DFT (r2SCAN) predicts that SrNb4O6 (space group P4/mmm) has a unscreened plasma energy of free electrons of 3.38 eV, a least unscreened plasma energy over polarisations of 3.11 eV, a lowest plasmon of 13.35 eV, a sunlight absorbed by an opaque piece of 59 %, a daylight through a 10 nm film of 36 % and a width of hyperbolic range of 0.00 eV.
DFT (r2SCAN) gives Sc3Cu4Si2 (space group P-62m) a unscreened plasma energy of free electrons of 4.04 eV, a least unscreened plasma energy over polarisations of 3.43 eV, a lowest plasmon of 15.20 eV, a sunlight absorbed by an opaque piece of 46 %, a daylight through a 10 nm film of 23 % and a width of hyperbolic range of 0.00 eV.
DFT (r2SCAN) predicts that ZrGa2Al (space group I-4m2) has a unscreened plasma energy of free electrons of 5.07 eV, a least unscreened plasma energy over polarisations of 4.72 eV, a lowest plasmon of 15.77 eV, a sunlight absorbed by an opaque piece of 47 %, a daylight through a 10 nm film of 19 % and a width of hyperbolic range of 0.00 eV.
DFT (r2SCAN) gives Y2PtAl3 (space group P63/mmc) a unscreened plasma energy of free electrons of 3.52 eV, a least unscreened plasma energy over polarisations of 2.84 eV, a lowest plasmon of 15.38 eV, a sunlight absorbed by an opaque piece of 46 %, a daylight through a 10 nm film of 23 % and a width of hyperbolic range of 0.00 eV.
DFT (r2SCAN) gives Y6Ir5Cu (space group Immm) a unscreened plasma energy of free electrons of 4.24 eV, a least unscreened plasma energy over polarisations of 3.71 eV, a lowest plasmon of 11.01 eV, a plasmonic quality −ε1/ε2 at 633 nm of 0.63, a sunlight absorbed by an opaque piece of 38 % and a daylight through a 10 nm film of 44 %.
DFT (r2SCAN) gives Ta4ZnGe (space group P4/mcc) a unscreened plasma energy of free electrons of 3.57 eV, a least unscreened plasma energy over polarisations of 2.78 eV, a lowest plasmon of 19.83 eV, a sunlight absorbed by an opaque piece of 45 %, a daylight through a 10 nm film of 18 % and a width of hyperbolic range of 0.00 eV.
DFT (r2SCAN) gives Sc6ZnSb2 (space group P-62m) a unscreened plasma energy of free electrons of 1.67 eV, a least unscreened plasma energy over polarisations of 1.36 eV, a lowest plasmon of 14.51 eV, a sunlight absorbed by an opaque piece of 53 %, a daylight through a 10 nm film of 38 % and a width of hyperbolic range of 0.00 eV.
DFT (r2SCAN) predicts that Mg3Pd4Sn2 (space group P-3m1) has a unscreened plasma energy of free electrons of 6.09 eV, a least unscreened plasma energy over polarisations of 4.78 eV, a lowest plasmon of 14.17 eV, a plasmonic quality −ε1/ε2 at 633 nm of 0.79, a sunlight absorbed by an opaque piece of 33 % and a daylight through a 10 nm film of 51 %.
DFT (r2SCAN) gives Pt5CuZn4 (space group P4/mmm) a unscreened plasma energy of free electrons of 7.13 eV, a least unscreened plasma energy over polarisations of 6.82 eV, a plasmonic quality −ε1/ε2 at 633 nm of 0.30, a sunlight absorbed by an opaque piece of 34 %, a daylight through a 10 nm film of 27 % and a width of hyperbolic range of 0.00 eV.
DFT (r2SCAN) predicts that Ti4GeN2 (space group Cmcm) has a unscreened plasma energy of free electrons of 2.95 eV, a least unscreened plasma energy over polarisations of 2.09 eV, a lowest plasmon of 16.30 eV, a plasmonic quality −ε1/ε2 at 633 nm of 0.11, a sunlight absorbed by an opaque piece of 43 % and a daylight through a 10 nm film of 28 %.
DFT (r2SCAN) predicts that Sr2Au12Zn5 (space group R-3m) has a unscreened plasma energy of free electrons of 5.16 eV, a least unscreened plasma energy over polarisations of 4.82 eV, a plasmonic quality −ε1/ε2 at 633 nm of 1.7, a sunlight absorbed by an opaque piece of 22 %, a daylight through a 10 nm film of 38 % and a width of hyperbolic range of 0.00 eV.
DFT (r2SCAN) predicts that Ho2NiAs2 (space group P63/mmc) has a unscreened plasma energy of free electrons of 2.14 eV, a least unscreened plasma energy over polarisations of 1.68 eV, a lowest plasmon of 0.56 eV, a width of clear window above plasmon of 0.00 eV, a sunlight absorbed by an opaque piece of 57 % and a daylight through a 10 nm film of 35 %.
DFT (r2SCAN) predicts that CaRuGa2 (space group Pnma) has a unscreened plasma energy of free electrons of 2.30 eV, a least unscreened plasma energy over polarisations of 1.80 eV, a lowest plasmon of 14.62 eV, a sunlight absorbed by an opaque piece of 51 %, a daylight through a 10 nm film of 31 % and a width of hyperbolic range of 0.00 eV.
DFT (r2SCAN) gives Y4RhZn2Al (space group R-3m) a unscreened plasma energy of free electrons of 3.61 eV, a least unscreened plasma energy over polarisations of 3.15 eV, a lowest plasmon of 12.68 eV, a sunlight absorbed by an opaque piece of 45 %, a daylight through a 10 nm film of 31 % and a width of hyperbolic range of 0.00 eV.
DFT (r2SCAN) predicts that Mn23C6 (space group Fm-3m) has a unscreened plasma energy of free electrons of 1.33 eV, a least unscreened plasma energy over polarisations of 1.17 eV, a lowest plasmon of 20.46 eV, a sunlight absorbed by an opaque piece of 42 %, a daylight through a 10 nm film of 17 % and a mean interband ε2 from 800 to 2500 nm of 45.
DFT (r2SCAN) gives YSc2Zn3 (space group P4/mmm) a unscreened plasma energy of free electrons of 4.23 eV, a least unscreened plasma energy over polarisations of 3.76 eV, a lowest plasmon of 13.18 eV, a sunlight absorbed by an opaque piece of 48 %, a daylight through a 10 nm film of 28 % and a width of hyperbolic range of 0.00 eV.
DFT (r2SCAN) gives Mg2Zn (space group P6222) a unscreened plasma energy of free electrons of 5.36 eV, a least unscreened plasma energy over polarisations of 4.82 eV, a lowest plasmon of 11.56 eV, a plasmonic quality −ε1/ε2 at 633 nm of 1.9, a sunlight absorbed by an opaque piece of 14 % and a daylight through a 10 nm film of 20 %.
DFT (r2SCAN) predicts that ScAlGe2 (space group P4/mmm) has a unscreened plasma energy of free electrons of 7.92 eV, a least unscreened plasma energy over polarisations of 7.33 eV, a lowest plasmon of 16.30 eV, a plasmonic quality −ε1/ε2 at 633 nm of 0.74, a sunlight absorbed by an opaque piece of 26 % and a daylight through a 10 nm film of 18 %.
DFT (r2SCAN) predicts that Sr2HfTaO6 (space group Fm-3m) has a unscreened plasma energy of free electrons of 3.70 eV, a lowest plasmon of 1.67 eV, a width of clear window above plasmon of 0.10 eV, a sunlight absorbed by an opaque piece of 57 %, a daylight through a 10 nm film of 95 % and a mean interband ε2 from 800 to 2500 nm of 0.05.
DFT (r2SCAN) predicts that HfTaCN (space group R3m) has a unscreened plasma energy of free electrons of 6.97 eV, a least unscreened plasma energy over polarisations of 5.37 eV, a lowest plasmon of 23.36 eV, a plasmonic quality −ε1/ε2 at 633 nm of 1.4, a sunlight absorbed by an opaque piece of 28 % and a daylight through a 10 nm film of 43 %.
DFT (r2SCAN) predicts that Ca3CuSi3 (space group C2/m) has a unscreened plasma energy of free electrons of 2.59 eV, a least unscreened plasma energy over polarisations of 1.66 eV, a lowest plasmon of 13.98 eV, a sunlight absorbed by an opaque piece of 58 %, a daylight through a 10 nm film of 28 % and a width of hyperbolic range of 0.16 eV.
DFT (r2SCAN) predicts that LaIrBN (space group P4/nmm) has a unscreened plasma energy of free electrons of 3.40 eV, a least unscreened plasma energy over polarisations of 3.24 eV, a lowest plasmon of 14.71 eV, a sunlight absorbed by an opaque piece of 59 %, a daylight through a 10 nm film of 35 % and a width of hyperbolic range of 0.00 eV.
DFT (r2SCAN) gives Tb3Ag3Ga8 (space group Immm) a unscreened plasma energy of free electrons of 3.01 eV, a least unscreened plasma energy over polarisations of 2.36 eV, a lowest plasmon of 13.73 eV, a sunlight absorbed by an opaque piece of 40 %, a daylight through a 10 nm film of 15 % and a width of hyperbolic range of 0.00 eV.
DFT (r2SCAN) gives TaWIr6 (space group P4/mmm) a unscreened plasma energy of free electrons of 5.53 eV, a lowest plasmon of 14.35 eV, a sunlight absorbed by an opaque piece of 39 %, a daylight through a 10 nm film of 9 %, a width of hyperbolic range of 0.00 eV and a mean interband ε2 from 800 to 2500 nm of 29.